{"formula": "GaInAsBi", "sg": "P3m1", "case": "on the lattice of GaInAsSb", "xc": "r2SCAN meta-GGA", "frequency of the lowest Γ-point optical mode (negative values denote imaginary frequencies) [cm⁻¹]": 16.78}
{"formula": "Ba3SrTi4O12", "sg": "I4mm", "case": "O vacancy, site 8c at 0.25 0.25 0.48", "xc": "DD-RSH-CAM", "remark": "further charges may be stable; By its imaginary polar vibration the perfect crystal would distort at 0 K, and these numbers are for the undistorted form", "charge-state transition level (2+/+) referenced to the VBM [eV]": 3.54}
{"formula": "Ba2SrSc2O6", "sg": "I4/mmm", "case": "at 300 K", "xc": "r2SCAN meta-GGA", "frequency at 50% cumulative lattice thermal conductivity [cm⁻¹]": 69, "frequency at 90% cumulative lattice thermal conductivity [cm⁻¹]": 346}
{"formula": "ScRuRhGe", "sg": "F-43m", "xc": "r2SCAN meta-GGA", "C11 [GPa]": 342, "C12 [GPa]": 127, "C44 [GPa]": 95.4}